Simulation summary

compound; symmetry; method; result
neodymium sulphate (Nd₂(SO₄)₃); #15; DFT (r2SCAN); "C11 139 GPa; C12 45.2 GPa; C13 15.9 GPa; C22 141 GPa; C23 42.2 GPa; C33 98.0 GPa"
calcite-type gallium orthoborate; #167; DFT (r2SCAN); "bandgap temperature coefficient dE_g/dT at room temperature -1.06 meV/K; ΔE_g(ZPR) -758 meV; total bandgap shift (zero-point + thermal) at room temperature -919 meV; thermal shift of the energy gap on going from 0 to 300 K -161 meV; average electronic dielectric constant 3.50"
Nb₄NiGa; #124; DFT (r2SCAN); "G-modulus 104 GPa; modulus of elasticity in tension 264 GPa"
Y2Hf2N3; C2/m; hybrid DFT (HSE06); computed band gap 0.00 eV